Calculated properties

Formula; Space group; Theory; Unit cell volume [Å³]; Number of formula units Z
ZnHg2Cd3S6; P3m1; DFT (r2SCAN); 295.8; 1